hybrid DFT (HSE06) run on TbIr3B2 in P6/mmm, electrons finished: thermoelectric power (TEP) at 900 K with doping of 1e+18 per cubic centimetre = -14 μV/K, thermoelectric power (TEP) at 900 K with doping of 1e+19 per cubic centimetre = -14 μV/K, thermoelectric power (TEP) at 900 K with doping of 1e+20 per cubic centimetre = -14 μV/K, thermoelectric power (TEP) at 900 K with doping of 1e+21 per cubic centimetre = -15 μV/K
HSE06 with spin–orbit coupling run on Sr2SnTe2S2 in P2_1/m, holes finished: thermoelectric power (TEP) at 900 K with doping of 1e+18 per cubic centimetre = 439 μV/K, thermoelectric power (TEP) at 900 K with doping of 1e+19 per cubic centimetre = 366 μV/K, thermoelectric power (TEP) at 900 K with doping of 1e+20 per cubic centimetre = 185 μV/K, thermoelectric power (TEP) at 900 K with doping of 1e+21 per cubic centimetre = 54 μV/K
HSE06 with spin–orbit coupling run on BaY2Si3O10 in P2_1/m, holes (remark: The holes are so heavy that they may hop rather than move in bands, which the calculation assumes) finished: thermoelectric power (TEP) at 900 K with doping of 1e+18 per cubic centimetre = 822 μV/K, thermoelectric power (TEP) at 900 K with doping of 1e+19 per cubic centimetre = 624 μV/K, thermoelectric power (TEP) at 900 K with doping of 1e+20 per cubic centimetre = 426 μV/K, thermoelectric power (TEP) at 900 K with doping of 1e+21 per cubic centimetre = 228 μV/K
r2SCAN with spin–orbit coupling run on Tl3BSe3 in P2_1/m, electrons (remark: The undoped crystal's own electrons and holes change the coefficient by 10 μV/K or more up to 10¹⁸ per cm³ at 900 K, and the second set's often at heavier doping and lower temperature too. Those values hang on the gap, and on giving electrons and holes the same relaxation time. r2SCAN usually makes a gap too narrow. HSE06 gives these bands a gap of 1.10 eV) finished: thermoelectric power (TEP) at 900 K with doping of 1e+18 per cubic centimetre = -527 μV/K, thermoelectric power (TEP) at 900 K with doping of 1e+19 per cubic centimetre = -448 μV/K, thermoelectric power (TEP) at 900 K with doping of 1e+20 per cubic centimetre = -254 μV/K, thermoelectric power (TEP) at 900 K with doping of 1e+21 per cubic centimetre = -88 μV/K
HSE06 with spin–orbit coupling run on SrLa3MgAlO8 in Amm2, electrons finished: thermoelectric power (TEP) at 900 K with doping of 1e+18 per cubic centimetre = -555 μV/K, thermoelectric power (TEP) at 900 K with doping of 1e+19 per cubic centimetre = -358 μV/K, thermoelectric power (TEP) at 900 K with doping of 1e+20 per cubic centimetre = -173 μV/K
r2SCAN with spin–orbit coupling run on SrS2 in I4/mcm, electrons finished: thermoelectric power (TEP) at 900 K with doping of 1e+18 per cubic centimetre = -761 μV/K, thermoelectric power (TEP) at 900 K with doping of 1e+19 per cubic centimetre = -563 μV/K, thermoelectric power (TEP) at 900 K with doping of 1e+20 per cubic centimetre = -367 μV/K, thermoelectric power (TEP) at 900 K with doping of 1e+21 per cubic centimetre = -185 μV/K
r2SCAN with spin–orbit coupling run on titanyl sulfate (TiO(SO4)) in Pnma, electrons finished: thermoelectric power (TEP) at 900 K with doping of 1e+18 per cubic centimetre = -759 μV/K, thermoelectric power (TEP) at 900 K with doping of 1e+19 per cubic centimetre = -560 μV/K, thermoelectric power (TEP) at 900 K with doping of 1e+20 per cubic centimetre = -361 μV/K, thermoelectric power (TEP) at 900 K with doping of 1e+21 per cubic centimetre = -161 μV/K
HSE06 with spin–orbit coupling run on Ca2Ta2O7 in Cmc21, electrons finished: thermoelectric power (TEP) at 900 K with doping of 1e+18 per cubic centimetre = -612 μV/K, thermoelectric power (TEP) at 900 K with doping of 1e+19 per cubic centimetre = -414 μV/K, thermoelectric power (TEP) at 900 K with doping of 1e+20 per cubic centimetre = -220 μV/K, thermoelectric power (TEP) at 900 K with doping of 1e+21 per cubic centimetre = -75 μV/K